Simulation summary

rhombohedral ordered Sn0.2Ge0.8Se0.8Te0.2 (#160), (0001)-plane biaxial strain: +1.5% by DFT-PBEsol => volume 23.9 Å³/atom
orthorhombic BeSnAsP (#24), C replacing As by r2SCAN with HSE06 band edges => transition level above valence band (0/-1) 0.03 eV, transition level below conduction band (0/-1) 1.35 eV
monoclinic CoFeAm2O6 (#14) by r2SCAN+U => mean Bader charge (Co) 1.52 e, mean Bader charge (Fe) 1.87 e, mean Bader charge (Am) 2.10 e, mean Bader charge (O) -1.26 e
monoclinic Mg2Pd2TeSeO12 (#5) by HSE03 (remark: doubtful) => hole mass (harmonic mean over directions) 2.552 m_e